Simulation summary

Task: estimate the Eliashberg theory (on r2SCAN's linear response, with PBEsol's spin-orbit correction) result for HfTaN (P4/nmm).
Answer: coherence length ξ of the defect-free superconductor from r2SCAN, with any correction for spin-orbit interaction 107 nm, product λ⟨ω²⟩ of EPC constant and mean square phonon frequency in r2SCAN, with any SOC correction 577 meV² and ωln 18.9 meV